P$_4$Se$_3$ in R3m, no. 160 / rev-vdW-DF2 / magnetic moment 0.00 μB/formula unit